Calculated properties

According to r2SCAN meta-GGA, Ca1 Nb2 Ru3 (P4/mmm) has a temperature coefficient of resistance (TCR) at 300 K of 0.37 % per K, a resistivity ρ at T = 77 K of 4.7 μΩ·cm, an electrical resistivity ρ at 300 K of a 8 nm wire oriented along the most favourable of the three axes of 60 μΩ·cm, a current-weighted MFP at 300 K of 16 nm, a Drude relaxation time at 300 K of 26 fs and an electronic heat conductivity λe at 300 K by the Wiedemann–Franz–Lorenz law of 22 W m⁻¹ K⁻¹.

At the r2SCAN meta-GGA level, CrB-type strontium monosilicide shows a temperature coefficient of resistance (TCR) at 300 K of 0.38 % per K, a resistivity ρ at T = 77 K of 5.2 μΩ·cm, an electrical resistivity ρ at 300 K of a 8 nm wire oriented along the most favourable of the three axes of 44 μΩ·cm, a current-weighted MFP at 300 K of 11 nm, a Drude relaxation time at 300 K of 23 fs and an electronic heat conductivity λe at 300 K by the Wiedemann–Franz–Lorenz law of 18 W m⁻¹ K⁻¹.